First-principles data

## FeO6PtSr (P312, trigonal)
r²SCAN results
shear modulus of elasticity: 43.0 GPa
E-modulus: 114 GPa
Poisson's ratio ν: 0.33
crystallographic density D_x: 6.05 g/cm³
bulk modulus (K): 102 GPa
universal elastic anisotropy index: 1.0

## GdPd2Ge (Pnma)
r²SCAN results
remark: metallic, and in good metals electrons carry most of the heat
Pugh's ratio B/G: 3.01
v_l: 4.23 km/s
shear wave velocity: 2.03 km/s
mean sound speed: 2.28 km/s
θ_D: 257 K
glass limit of κ_lat: 0.66 W m-1 K-1

## AgAu3 (P63/mmc, hexagonal)
r²SCAN results
occupation n_4d per Ag atom: 9.9
occupied Ag 4d band centre relative to E_F: -4.53 eV
occupation n_5d per Au atom: 9.8
occupied Au 5d band centre relative to E_F: -4.28 eV

## Ba3Pt4Sb4 (Immm, orthorhombic)
r2SCAN+rVV10 results
shear modulus of elasticity: 29 GPa
E-modulus: 78 GPa

## Ag2GaAl (Pmm2)
r²SCAN results
Ag 4d partial density of states at the Fermi level per eV per Ag atom: 0.050
Ga 4s partial density of states at the Fermi level per eV per Ga atom: 0.11
Ga 4p partial density of states at the Fermi level per eV per Ga atom: 0.29
Al 3p partial density of states at the Fermi level per eV per Al atom: 0.25

## N3SbSc4 (P63/mmc, hexagonal), temperature: 300 K
r²SCAN results
median speed of heat-carrying phonons along the lowest-κ direction: 4.2 km/s
median lifetime of heat-carrying phonons along the direction of lowest thermal conductivity: 40 ps

## CoGe4Ir2, (110)-oriented film, approximately 10 Å thick, indexed in the ordered unit cell, with Si on the outermost Ge sites
GGA-PBEsol results
work function: 4.9 eV

## alpha-zirconium(II) iodide (P21/m, monoclinic), point defect O_I, 2e site (0.95, 0.25, 0.65)
r2SCAN+rVV10 with HSE06 band edges results
remark: further charges may be stable
ε(0/+1) − E_v: 0.50 eV
E_c − ε(0/+1): 0.15 eV

## LaMg2Zn4 (I4/mmm, tetragonal)
GGA-PBEsol results
remark: without LO-TO splitting
ω_max(Γ): 379 cm-1

## Ruddlesden-Popper Al2O7Sm2Sr
r²SCAN results
remark: 4f levels left out
distance to the convex hull: 0.0 meV per atom
crystallographic density D_x: 6.71 g/cm³

## BaIr2Pd (R3m, rhombohedral)
HISS results
mean atomic volume: 23 Å3/atom

## AlF4Ga (C2/m, monoclinic)
r2SCAN+rVV10 results
Al quadrupolar coupling constant C_Q (absolute value): 5.83 MHz
highest zero-field quadrupole resonance frequency of the Al nuclei: 1.72 MHz

## AsBaLi (P63/mmc, hexagonal)
WC results
harmonic mean of the directional hole effective masses: 0.178 m₀

## fluorite-type LuH2 (Fm-3m)
optB88-vdW results
longitudinal velocity of sound: 4.33 km/s
shear wave velocity: 2.55 km/s
θ_D: 381 K
measured: Debye temperature 361 K

## Pnma Ca2Si(011)/Pnnm InS(100) stack
r2SCAN+rVV10 results
work of separation (WoS): 1.42 J m⁻²
shortest interatomic distance across the interface: 2.26 Å
interfacial dipole: -2.82 eV

## LaP3Si (P21/c, monoclinic), point defect H_i, at the chemical potential limit most favorable to the defect
r2SCAN with HSE06 band edges results
formation energy (E_F = E_g/2): 1.11 eV

## Ag(111)/tetragonal zirconia-structured HfO2(101)
r2SCAN+rVV10 results
remark: this method failed a lab check: a work of adhesion's change between two substrates
interfacial cleavage energy: 0.68 J m⁻²
metal–substrate work of adhesion W_a (not exceeding 2σ_metal): 0.68 J m⁻²
equilibrium wetting angle θ_eq: 117 °

## (101)-oriented CuIrS4Si surface (Imma, orthorhombic), terminated by half a plane of Si, with Cu beneath
r²SCAN results
theoretical E_gap at the surface: 0.13 eV

## C5Nb4 (I4/m, tetragonal)
GGA-PBEsol results
near-Fermi-level density of states (DOS, window half-width ≈ 0.2 eV): 0.430 states/eV per atom

## zirconium(IV) oxide (ZrO2) (P42/nmc, tetragonal), substitutional vanadium on the zirconium site
r2SCAN with HSE06 band edges results
remark: further charges may be stable
ε(0/+1) − E_v: 2.86 eV
E_c − ε(0/+1): 2.85 eV
ε(−1/0) − E_v: 3.08 eV
E_c − ε(−1/0): 2.63 eV
ε(−2/−1) − E_v: 5.01 eV
E_c − ε(−2/−1): 0.70 eV

## CaPd2Y (Fm-3m, cubic)
r²SCAN results
bulk modulus: 79 GPa

## B4NiSc (Pbam, orthorhombic)
r²SCAN results
Sc 3d partial density of states at the Fermi level per eV per Sc atom: 0.39
Ni 3d partial density of states at the Fermi level per eV per Ni atom: 0.65
B 2p partial density of states at the Fermi level per eV per B atom: 0.16

## CeYCu2O2Te2 (P4mm)
r²SCAN results
electron effective mass m*: 1.40 m₀

## KFeS2 (C2/c), at 300 K
r²SCAN results
median v_g (heat carriers, highest-κ direction): 2.4 km/s
median lifetime of heat-carrying phonons along the direction of highest thermal conductivity: 1.5 ps

## Ag3CaNi4O12 (Im-3, cubic)
HSE results
theoretical bandgap E_g for a single spin orientation: 2.61 eV

## Ge4Ni4Zr3 (Immm, orthorhombic), holes in the valence band
HSE06 with spin–orbit coupling results
thermopower at 900 K for a doping level of 1e+18 cm⁻³: 20 μV/K
thermopower at 900 K for a doping level of 1e+19 cm⁻³: 20 μV/K
thermopower at 900 K for a doping level of 1e+20 cm⁻³: 21 μV/K
thermopower at 900 K for a doping level of 1e+21 cm⁻³: 26 μV/K

## Mo4V8W (Cm, monoclinic)
r²SCAN results
shortest V–V distance: 2.46 Å
nearest-neighbour bond length d(V–Mo): 2.53 Å
nearest-neighbour bond length d(V–W): 2.61 Å

## PtSe8Zr3 (P-3m1, trigonal)
r2SCAN+D3(BJ) results
lowest q = 0 optical phonon frequency ν_opt (minus sign if imaginary): 17.55 cm-1

## BaGaHgLiPo4 (I-4, tetragonal)
HSE06+D3 results
remark: without spin-orbit coupling
theoretical energy band gap: 0.2 eV

## Ge9Si7 (P3m1, trigonal), uniaxial strain ε = +1.6% along [0001]
r²SCAN results
lowest q = 0 optical phonon frequency ν_opt (minus sign if imaginary): 39.68 cm-1

## MnVF6 (P-1)
r2SCAN+U results
electric field gradient V_zz at Mn: -1.59 ×10²¹ V/m²
EFG asymmetry (Mn): 0.38
Mn quadrupolar coupling constant C_Q (absolute value): 12.7 MHz
highest zero-field quadrupole resonance frequency of the Mn nuclei: 3.71 MHz
electric field gradient V_zz at V: 10.9 ×10²¹ V/m²
EFG asymmetry (V): 0.19

## Co5MgMnO12 (P1, triclinic)
r2SCAN+U+rVV10 results
T_CW: -27 K